Calculated properties

[r2SCAN with HSE06 band edges] Ra2In2O5 in Ima2, Ra vacancy (V_{Ra}), in the growth limit that most favours this defect: formation energy with Fermi level in mid gap = 3.71 eV
[r²SCAN] Ba2Rh3PtSb4 in P-4m2: nearest neighbours (Rh–Sb) = 2.67 Å, nearest neighbours (Pt–Sb) = 2.70 Å, nearest neighbours (Ba–Rh) = 3.53 Å